Computed values

When BaCa2LaIn4 (space group R-3m) is calculated with DFT (r2SCAN), the number of electrons in occupied 5p states per Ba atom is 5.9, the DOS-weighted average of E − EF over occupied Ba 5p states is -13.82 eV, the number of electrons in occupied 5d states per La atom is 2.3, the DOS-weighted average of E − EF over occupied La 5d states is -2.07 eV, the number of electrons in occupied 4f states per La atom is 0.2 and the DOS-weighted average of E − EF over occupied La 4f states is -0.85 eV.
When Ca2Cu3Ga (space group P63/mmc, hexagonal) is calculated with DFT (r2SCAN), the number of electrons in occupied 3d states per Cu atom is 9.8, the DOS-weighted average of E − EF over occupied Cu 3d states is -2.96 eV, the number of electrons in occupied 4s states per Ga atom is 1.5, the DOS-weighted average of E − EF over occupied Ga 4s states is -6.26 eV, the number of electrons in occupied 4p states per Ga atom is 3.4 and the DOS-weighted average of E − EF over occupied Ga 4p states is -2.15 eV.
We ran DFT (r2SCAN) on YRh4In3 (space group P4/mmm) and found that its number of electrons in occupied 4d states per Y atom is 2.1, its DOS-weighted average of E − EF over occupied Y 4d states is -3.07 eV, its number of electrons in occupied 4d states per Rh atom is 8.5, its DOS-weighted average of E − EF over occupied Rh 4d states is -2.49 eV, its number of electrons in occupied 5s states per In atom is 1.0 and its DOS-weighted average of E − EF over occupied In 5s states is -6.77 eV.
When HfRuSn (space group Pnma, orthorhombic) is calculated with DFT (r2SCAN), the number of electrons in occupied 5p states per Sn atom is 2.9 and the DOS-weighted average of E − EF over occupied Sn 5p states is -3.55 eV.
When SrPt2ZnGa2 (space group P-3m1, trigonal) is calculated with DFT (r2SCAN), the number of electrons in occupied 4p states per Ga atom is 2.5 and the DOS-weighted average of E − EF over occupied Ga 4p states is -3.36 eV.
When Cs2LaCu3F12 (space group R-3m) is calculated with DFT (r2SCAN), the number of electrons in occupied 3d states per Cu atom is 8.9, the DOS-weighted average of E − EF over occupied Cu 3d states is -3.25 eV, the number of electrons in occupied 2p states per F atom is 5.7 and the DOS-weighted average of E − EF over occupied F 2p states is -4.13 eV.
When ScZrCoZn (space group F-43m) is calculated with DFT (r2SCAN), the number of electrons in occupied 3d states per Sc atom is 2.0, the DOS-weighted average of E − EF over occupied Sc 3d states is -1.77 eV, the number of electrons in occupied 4d states per Zr atom is 3.5, the DOS-weighted average of E − EF over occupied Zr 4d states is -1.92 eV, the number of electrons in occupied 3d states per Co atom is 7.8 and the DOS-weighted average of E − EF over occupied Co 3d states is -2.32 eV.
We ran DFT (r2SCAN) on Co5InGa4 (space group P4/mmm, tetragonal) and found that its number of electrons in occupied 4s states per Ga atom is 1.1, its DOS-weighted average of E − EF over occupied Ga 4s states is -7.78 eV, its number of electrons in occupied 4p states per Ga atom is 2.4 and its DOS-weighted average of E − EF over occupied Ga 4p states is -4.62 eV.
We ran DFT (r2SCAN) on Ca2ScPt4Al3 (space group P-4m2) and found that its number of electrons in occupied 3d states per Sc atom is 1.8, its DOS-weighted average of E − EF over occupied Sc 3d states is -2.68 eV, its number of electrons in occupied 5d states per Pt atom is 9.1, its DOS-weighted average of E − EF over occupied Pt 5d states is -3.89 eV, its number of electrons in occupied 3p states per Al atom is 2.4 and its DOS-weighted average of E − EF over occupied Al 3p states is -3.29 eV.
When V2O3(SeO3)2 (space group P21/c, monoclinic) is calculated with r2SCAN+rVV10, the number of electrons in occupied 3d states per V atom is 2.9, the VBM-referenced center of mass of the occupied V 3d partial DOS is -3.29 eV, the number of electrons in occupied 4p states per Se atom is 2.0, the VBM-referenced center of mass of the occupied Se 4p partial DOS is -4.62 eV, the number of electrons in occupied 2p states per O atom is 4.8 and the VBM-referenced center of mass of the occupied O 2p partial DOS is -2.54 eV.
When Pd2CuSn (space group P4/mmm, tetragonal) is calculated with DFT (r2SCAN), the number of electrons in occupied 5p states per Sn atom is 2.7 and the DOS-weighted average of E − EF over occupied Sn 5p states is -4.47 eV.
We ran DFT (r2SCAN) on Y6Ge3AsS2 (space group C2/m, monoclinic) and found that its number of electrons in occupied 4d states per Y atom is 2.0, its number of electrons in occupied 4s states per Ge atom is 1.4, its DOS-weighted average of E − EF over occupied Ge 4s states is -7.74 eV, its number of electrons in occupied 4p states per Ge atom is 3.2, its DOS-weighted average of E − EF over occupied Ge 4p states is -1.29 eV and its number of electrons in occupied 4s states per As atom is 1.5.
We ran DFT (r2SCAN) on FeCoIrAl (space group F-43m, cubic) and found that its number of electrons in occupied 3p states per Al atom is 2.6 and its DOS-weighted average of E − EF over occupied Al 3p states is -4.36 eV.
When Ba2ScPd7P3 (space group I-4m2, tetragonal) is calculated with DFT (r2SCAN), the number of electrons in occupied 5p states per Ba atom is 6.0, the DOS-weighted average of E − EF over occupied Ba 5p states is -12.86 eV, the number of electrons in occupied 3d states per Sc atom is 1.6, the DOS-weighted average of E − EF over occupied Sc 3d states is -2.80 eV, the number of electrons in occupied 4d states per Pd atom is 9.3 and the DOS-weighted average of E − EF over occupied Pd 4d states is -3.08 eV.
When NaAg2GeF8 (space group P2/m, monoclinic) is calculated with r2SCAN+rVV10, the number of electrons in occupied 2p states per F atom is 5.6 and the VBM-referenced center of mass of the occupied F 2p partial DOS is -4.09 eV.
We ran DFT (r2SCAN) on Sc2ZrRh (space group Imm2, orthorhombic) and found that its number of electrons in occupied 3d states per Sc atom is 1.8, its DOS-weighted average of E − EF over occupied Sc 3d states is -1.56 eV, its number of electrons in occupied 4d states per Zr atom is 3.2, its DOS-weighted average of E − EF over occupied Zr 4d states is -1.74 eV, its number of electrons in occupied 4d states per Rh atom is 8.4 and its DOS-weighted average of E − EF over occupied Rh 4d states is -3.04 eV.
When TaRuRhGe (space group I-4m2) is calculated with DFT (r2SCAN), the number of electrons in occupied 4s states per Ge atom is 1.3, the DOS-weighted average of E − EF over occupied Ge 4s states is -10.34 eV, the number of electrons in occupied 4p states per Ge atom is 2.9 and the DOS-weighted average of E − EF over occupied Ge 4p states is -4.85 eV.
When K2LiTa6O12(PO4)3 (space group P1) is calculated with DFT (r2SCAN), the number of electrons in occupied 3p states per K atom is 6.0, the VBM-referenced center of mass of the occupied K 3p partial DOS is -11.87 eV, the number of electrons in occupied 5d states per Ta atom is 2.3, the VBM-referenced center of mass of the occupied Ta 5d partial DOS is -3.70 eV, the number of electrons in occupied 3p states per P atom is 1.0 and the VBM-referenced center of mass of the occupied P 3p partial DOS is -5.32 eV.
When InSn2I5 (space group I4/mcm, tetragonal) is calculated with r2SCAN+rVV10, the number of electrons in occupied 5s states per In atom is 2.0, the VBM-referenced center of mass of the occupied In 5s partial DOS is -2.63 eV, the number of electrons in occupied 5p states per In atom is 0.9, the number of electrons in occupied 5s states per Sn atom is 1.9, the VBM-referenced center of mass of the occupied Sn 5s partial DOS is -5.50 eV and the number of electrons in occupied 5p states per Sn atom is 1.7.
When tau-Ni20Al3B6 is calculated with DFT (r2SCAN), the number of electrons in occupied 3d states per Ni atom is 8.8, the DOS-weighted average of E − EF over occupied Ni 3d states is -2.28 eV, the number of electrons in occupied 3p states per Al atom is 2.4, the DOS-weighted average of E − EF over occupied Al 3p states is -4.23 eV, the number of electrons in occupied 2p states per B atom is 2.8 and the DOS-weighted average of E − EF over occupied B 2p states is -4.90 eV.
When Fe4Ge (space group P-1, triclinic) is calculated with DFT (r2SCAN), the number of electrons in occupied 3d states per Fe atom is 6.8, the DOS-weighted average of E − EF over occupied Fe 3d states is -2.68 eV, the number of electrons in occupied 4s states per Ge atom is 1.5, the DOS-weighted average of E − EF over occupied Ge 4s states is -9.94 eV, the number of electrons in occupied 4p states per Ge atom is 3.3 and the DOS-weighted average of E − EF over occupied Ge 4p states is -4.61 eV.
When InGaAsP (space group R3m, rhombohedral) is calculated with r2SCAN+rVV10, the number of electrons in occupied 5s states per In atom is 1.0, the VBM-referenced center of mass of the occupied In 5s partial DOS is -6.32 eV, the number of electrons in occupied 5p states per In atom is 1.7, the number of electrons in occupied 4s states per Ga atom is 1.1, the VBM-referenced center of mass of the occupied Ga 4s partial DOS is -7.36 eV and the number of electrons in occupied 4p states per Ga atom is 1.8.
When Pd2OF2 (space group I41/amd, tetragonal) is calculated with DFT (r2SCAN), the number of electrons in occupied 4d states per Pd atom is 8.5, the VBM-referenced center of mass of the occupied Pd 4d partial DOS is -1.60 eV, the number of electrons in occupied 2p states per O atom is 4.8, the VBM-referenced center of mass of the occupied O 2p partial DOS is -5.21 eV, the number of electrons in occupied 2p states per F atom is 5.6 and the VBM-referenced center of mass of the occupied F 2p partial DOS is -4.52 eV.
When RuPtAs6 (space group C2/m) is calculated with DFT (r2SCAN), the number of electrons in occupied 4d states per Ru atom is 7.4, the DOS-weighted average of E − EF over occupied Ru 4d states is -2.84 eV, the number of electrons in occupied 5d states per Pt atom is 8.7, the DOS-weighted average of E − EF over occupied Pt 5d states is -4.89 eV, the number of electrons in occupied 4s states per As atom is 1.7 and the DOS-weighted average of E − EF over occupied As 4s states is -11.65 eV.